DFT results

amorphous Sb30P8Te62; r2SCAN+rVV10 (remark: a learned potential made the glass); S_vib(300 K) 5.91 k_B per atom; zero-point energy (ZPE) 18.9 meV atom⁻¹
Sn₂InRu (Cmcm); r2SCAN; E_hull 74 meV atom⁻¹; atomization energy per atom 3.90 eV per atom; density of states at the Fermi level 0.44 per eV per atom; bare Sommerfeld coefficient 4.12 mJ/(mol K²); density 8.96 g cm⁻³; SOC-corrected formation energy -0.098 eV per atom
Nb₁₀Si₆C (P3̄1m); r2SCAN; mean atomic volume V_at (T = 300 K) 15.42 Å3/atom; mass density at 300 K 7.03 g cm⁻³; static bulk modulus 211 GPa; volumetric elastic modulus at 0 K 208 GPa; volumetric elastic modulus at 300 K 205 GPa; constant-pressure heat capacity at 300 K 376 J/(mol K)
Ti5TaZn4 (P4/mmm); r2SCAN; E_hull 41 meV atom⁻¹; atomization energy per atom 3.90 eV per atom; density of states at the Fermi level 0.57 per eV per atom; bare Sommerfeld coefficient 13.3 mJ/(mol K²); density 7.12 g cm⁻³; SOC-corrected formation energy -0.174 eV per atom
Mg₇Ca₂ (R3̄m); r2SCAN; E_hull 28 meV atom⁻¹; atomization energy per atom 1.85 eV per atom; density of states at the Fermi level 0.52 per eV per atom; bare Sommerfeld coefficient 10.98 mJ/(mol K²); density 1.70 g cm⁻³
Ir2Ga13 (P-1); r2SCAN; E_hull 92 meV atom⁻¹; atomization energy per atom 3.55 eV per atom; density of states at the Fermi level 0.22 per eV per atom; bare Sommerfeld coefficient 8.0 mJ/(mol K²); density 8.16 g cm⁻³; SOC-corrected formation energy -0.138 eV per atom
RhZrHf₂ (P4/mmm); PBEsol+DMFT; electronic specific heat coefficient 9.200 mJ/(mol K²)
Mg₈ScY₂ (C2/m); r2SCAN; E_hull 52 meV atom⁻¹; atomization energy per atom 2.39 eV per atom; density of states at the Fermi level 0.55 per eV per atom; bare Sommerfeld coefficient 14.3 mJ/(mol K²); density 2.57 g cm⁻³
CuCoTi₄ (P4/mmm), (110) in-plane biaxial strain of +0.5%; PBEsol+DMFT; electronic specific heat coefficient 13.614 mJ/(mol K²)
AgCu₂Ca₅ (I4/mcm); r2SCAN; E_hull 0.0 meV atom⁻¹; atomization energy per atom 2.78 eV per atom; density of states at the Fermi level 0.56 per eV per atom; bare Sommerfeld coefficient 10.56 mJ/(mol K²); density 3.26 g cm⁻³
ZrP₂ (I4/mcm); r2SCAN; E_hull 0.0 meV atom⁻¹; atomization energy per atom 5.25 eV per atom; density of states at the Fermi level 0.14 per eV per atom; bare Sommerfeld coefficient 1.02 mJ/(mol K²); density 4.84 g cm⁻³ [experiment: ZrP2 (phase not stated): density 5.1 g/cm³ (orthorhombic)]
Ti2S (P-3m1); r2SCAN; lowest optical phonon frequency at Γ (imaginary shown as negative) 177.2 cm⁻¹; orientation-averaged linear thermal expansion coefficient α_L(300 K) 7.798 ×10⁻⁶ K⁻¹; basal-plane linear expansion coefficient α_⊥ at 300 K 5.613 ×10⁻⁶ K⁻¹; linear expansion coefficient α_∥c at 300 K 12.17 ×10⁻⁶ K⁻¹; mean Gruneisen parameter ⟨γ⟩ (300 K) 1.355; C_p(300 K) 67.11 J/(mol K) [experiment: Ti2S (η): linear thermal expansion coefficient 10.5 10⁻⁶/K (293 K)]
InAg₃ (C2/m); r2SCAN; E_hull 25 meV atom⁻¹; atomization energy per atom 2.78 eV per atom; density of states at the Fermi level 0.27 per eV per atom; bare Sommerfeld coefficient 2.52 mJ/(mol K²); density 9.87 g cm⁻³
amorphous Si63Ge26Nb11 oxide; r2SCAN+rVV10 (remark: a learned potential made the glass); S_vib(300 K) 1.95 k_B per atom; zero-point energy (ZPE) 94.2 meV atom⁻¹
CuPd₆Co (P4/mmm); r2SCAN; E_hull 24 meV atom⁻¹; atomization energy per atom 4.18 eV per atom; density of states at the Fermi level 1.06 per eV per atom; bare Sommerfeld coefficient 20.00 mJ/(mol K²); density 11.13 g cm⁻³
VYGe (P4/nmm); PBEsol+DMFT; electronic specific heat coefficient 15.708 mJ/(mol K²)
SrLiPO₄ (P6₁); a learned potential, quasi-harmonic to first order, at constant pressure, without any electrons' part, on a structure that the potential relaxed and DFT didn't; heat capacity at constant pressure at 300 K by a learned potential 119.7 J/(mol K)
ReFe (Pmma), on the lattice of MnFe; PBEsol+DMFT; electronic specific heat coefficient 4.096 mJ/(mol K²)
NiIr₅ (P4/mmm), (110) in-plane biaxial strain of +2%; PBEsol+DMFT; electronic specific heat coefficient 16.608 mJ/(mol K²)
Sn₃IrCa (I4mm); r2SCAN; E_hull 94 meV atom⁻¹; atomization energy per atom 4.22 eV per atom; density of states at the Fermi level 0.34 per eV per atom; bare Sommerfeld coefficient 4.00 mJ/(mol K²); density 7.77 g cm⁻³; SOC-corrected formation energy -0.414 eV per atom
In₂ScLa₆ (C2/m); r2SCAN; E_hull 63 meV atom⁻¹; atomization energy per atom 3.89 eV per atom; density of states at the Fermi level 0.81 per eV per atom; bare Sommerfeld coefficient 17.19 mJ/(mol K²); density 6.20 g cm⁻³
In₃Mo₂V₄C₃ (C2/c); r2SCAN; E_hull 90 meV atom⁻¹; atomization energy per atom 5.31 eV per atom; density of states at the Fermi level 0.62 per eV per atom; bare Sommerfeld coefficient 17.6 mJ/(mol K²); density 7.83 g cm⁻³
hexagonal InGaO3 (P63/mmc); harmonic phonons in HSE06 (as a correction to r2SCAN's); lattice vibrational entropy at 298 K from HSE06 harmonic phonons 92.5 J/(mol K); C_V (298 K, harmonic, HSE06) 95.0 J/(mol K); ω_upper/ω_lower of the lowest phonon gap (HSE06, 1 if none) 1; highest Γ-point phonon frequency without LO-TO splitting (HSE06) 679 cm⁻¹; wavenumber of the largest imaginary mode at the HSE06 level (written as negative, 0 if absent) 0 cm⁻¹; wavenumber of the lowest-lying q = 0 optical phonon at the HSE06 level (negative for an unstable mode) 87 cm⁻¹
Cu₃Mn (I4/mmm); r2SCAN; E_hull 12 meV atom⁻¹; atomization energy per atom 3.76 eV per atom; density of states at the Fermi level 0.31 per eV per atom; bare Sommerfeld coefficient 2.92 mJ/(mol K²); density 8.32 g cm⁻³